Computed values

compound, symmetry, functional, result
V6Mg2Cu8BaO26, Pm, r2SCAN+U, field gradient Vzz (Ba) -3.80 ×10²¹ V/m²; field gradient's asymmetry (Ba) 0.12; quadrupole coupling size (Ba) 21.7 MHz; highest NQR line (Ba) 10.9 MHz
Sn2Zn2Eu, P4/nmm, DFT-r2SCAN, field gradient Vzz (Eu) 3.71 ×10²¹ V/m²; field gradient's asymmetry (Eu) 0.00; quadrupole coupling size (Eu) 80.9 MHz; highest NQR line (Eu) 24.3 MHz
InYCaBr6, P-31c, r2SCAN+rVV10, field gradient Vzz (Ca) 0.171 ×10²¹ V/m²; field gradient's asymmetry (Ca) 0.00; quadrupole coupling size (Ca) 0.168 MHz; highest NQR line (Ca) 0.036 MHz; field gradient Vzz (Y) -0.24 ×10²¹ V/m²; field gradient's asymmetry (Y) 0.00
C18H15Cl6NO5, P1, r2SCAN+rVV10, field gradient Vzz (N) -10.3 ×10²¹ V/m²; field gradient's asymmetry (N) 0.21; quadrupole coupling size (N) 5.07 MHz; highest NQR line (N) 4.07 MHz
Pt2TiSc, Pmma, DFT-r2SCAN, field gradient Vzz (Sc) 2.89 ×10²¹ V/m²; field gradient's asymmetry (Sc) 0.41; quadrupole coupling size (Sc) 15.4 MHz; highest NQR line (Sc) 3.24 MHz; field gradient Vzz (Ti) 0.69 ×10²¹ V/m²; field gradient's asymmetry (Ti) 0.20
Nb2Ta2Ti, C2/m, DFT-r2SCAN, field gradient Vzz (Ti) 0.72 ×10²¹ V/m²; field gradient's asymmetry (Ti) 0.34; quadrupole coupling size (Ti) 4.28 MHz; highest NQR line (Ti) 0.907 MHz; field gradient Vzz (Ta) 2.40 ×10²¹ V/m²; field gradient's asymmetry (Ta) 0.48
Mg2YCa2, Cmmm, DFT-r2SCAN, field gradient Vzz (Ca) 0.60 ×10²¹ V/m²; field gradient's asymmetry (Ca) 0.00; quadrupole coupling size (Ca) 0.588 MHz; highest NQR line (Ca) 0.126 MHz; field gradient Vzz (Y) 3.07 ×10²¹ V/m²; field gradient's asymmetry (Y) 0.17
AlNi2Y2, Immm, DFT-r2SCAN, field gradient Vzz (Al) 1.83 ×10²¹ V/m²; field gradient's asymmetry (Al) 0.62; quadrupole coupling size (Al) 6.47 MHz; highest NQR line (Al) 1.82 MHz
Pd5Ba2As4, Fmmm, DFT-r2SCAN, field gradient Vzz (Ba) 9.68 ×10²¹ V/m²; field gradient's asymmetry (Ba) 0.35; quadrupole coupling size (Ba) 55.3 MHz; highest NQR line (Ba) 28.2 MHz; field gradient Vzz (As) 4.08 ×10²¹ V/m²; field gradient's asymmetry (As) 0.66
CuPd14Te, Amm2, DFT-r2SCAN, field gradient Vzz (Cu) 4.08 ×10²¹ V/m²; field gradient's asymmetry (Cu) 0.10; quadrupole coupling size (Cu) 21.7 MHz; highest NQR line (Cu) 10.9 MHz; field gradient Vzz (Te) -3.23 ×10²¹ V/m²; field gradient's asymmetry (Te) 0.72
Bi2ZnSr, I4/mmm, r2SCAN+rVV10, field gradient Vzz (Sr) 0.86 ×10²¹ V/m²; field gradient's asymmetry (Sr) 0.00; quadrupole coupling size (Sr) 6.36 MHz; highest NQR line (Sr) 1.06 MHz; field gradient Vzz (Zn) -1.46 ×10²¹ V/m²; field gradient's asymmetry (Zn) 0.00
In2Mg3Se6, R3, r2SCAN+rVV10, field gradient Vzz (Mg) -1.19 ×10²¹ V/m²; field gradient's asymmetry (Mg) 0.19; quadrupole coupling size (Mg) 5.72 MHz; highest NQR line (Mg) 1.70 MHz
Y8Sb4AsSe3, R-3m, r2SCAN+rVV10, field gradient Vzz (As) -1.93 ×10²¹ V/m²; field gradient's asymmetry (As) 0.00; quadrupole coupling size (As) 14.5 MHz; highest NQR line (As) 7.26 MHz; field gradient Vzz (Se) -2.71 ×10²¹ V/m²; field gradient's asymmetry (Se) 0.56
CrW4Ta, P4/mmm, DFT-r2SCAN, field gradient Vzz (Ta) 8.70 ×10²¹ V/m²; field gradient's asymmetry (Ta) 0.00; quadrupole coupling size (Ta) 667 MHz; highest NQR line (Ta) 143 MHz; field gradient Vzz (Cr) -1.83 ×10²¹ V/m²; field gradient's asymmetry (Cr) 0.00
NaTl2UCl6, C2/m, r2SCAN+U, field gradient Vzz (Na) 0.151 ×10²¹ V/m²; field gradient's asymmetry (Na) 0.28; quadrupole coupling size (Na) 0.379 MHz; highest NQR line (Na) 0.192 MHz; field gradient Vzz (Tl) -4.40 ×10²¹ V/m²; field gradient's asymmetry (Tl) 0.36
SnIn4Ag, Fddd, DFT-r2SCAN, field gradient Vzz (Ag) -1.10 ×10²¹ V/m²; field gradient's asymmetry (Ag) 0.44; field gradient Vzz (In) 3.02 ×10²¹ V/m²; field gradient's asymmetry (In) 0.65; quadrupole coupling size (In) 56.3 MHz; highest NQR line (In) 9.05 MHz
CaBa2AsO6, Fm-3m, DFT-r2SCAN, field gradient Vzz (Ba) 0.00 ×10²¹ V/m²; field gradient Vzz (Ca) 0.00 ×10²¹ V/m²; field gradient Vzz (As) 0.00 ×10²¹ V/m²; field gradient Vzz (O) 6.77 ×10²¹ V/m²; field gradient's asymmetry (O) 0.00; quadrupole coupling size (O) 4.19 MHz
FrNa2TaSe4, I-42m, r2SCAN+rVV10, field gradient Vzz (Ta) -4.40 ×10²¹ V/m²; field gradient's asymmetry (Ta) 0.00; quadrupole coupling size (Ta) 338 MHz; highest NQR line (Ta) 72.3 MHz; field gradient Vzz (Se) -1.51 ×10²¹ V/m²; field gradient's asymmetry (Se) 0.74
chalcopyrite SnBeN2, -, DFT-r2SCAN, field gradient Vzz (N) -4.21 ×10²¹ V/m²; field gradient's asymmetry (N) 0.21; quadrupole coupling size (N) 2.08 MHz; highest NQR line (N) 1.67 MHz
Bi3Y2La3, P6_3/mcm, r2SCAN+rVV10, field gradient Vzz (Bi) -17.0 ×10²¹ V/m²; field gradient's asymmetry (Bi) 0.55; quadrupole coupling size (Bi) 174 MHz; highest NQR line (Bi) 28.2 MHz
SrSbAs, Cmm2, r2SCAN+rVV10, field gradient Vzz (Sr) 0.38 ×10²¹ V/m²; field gradient's asymmetry (Sr) 0.41; quadrupole coupling size (Sr) 2.77 MHz; highest NQR line (Sr) 0.455 MHz; field gradient Vzz (As) 25.0 ×10²¹ V/m²; field gradient's asymmetry (As) 0.60
In2PtMg, Cmcm, DFT-r2SCAN, field gradient Vzz (Mg) -2.25 ×10²¹ V/m²; field gradient's asymmetry (Mg) 0.99; quadrupole coupling size (Mg) 10.8 MHz; highest NQR line (Mg) 2.87 MHz; field gradient Vzz (In) 4.88 ×10²¹ V/m²; field gradient's asymmetry (In) 0.92
GaPd6V, P4/mmm, DFT-r2SCAN, field gradient Vzz (V) -1.99 ×10²¹ V/m²; field gradient's asymmetry (V) 0.00; quadrupole coupling size (V) 2.50 MHz; highest NQR line (V) 0.535 MHz; field gradient Vzz (Ga) 0.53 ×10²¹ V/m²; field gradient's asymmetry (Ga) 0.00
ZnBaSi, P-6m2, DFT-r2SCAN, field gradient Vzz (Ba) -9.72 ×10²¹ V/m²; field gradient's asymmetry (Ba) 0.00; quadrupole coupling size (Ba) 55.5 MHz; highest NQR line (Ba) 27.7 MHz; field gradient Vzz (Zn) 11.9 ×10²¹ V/m²; field gradient's asymmetry (Zn) 0.00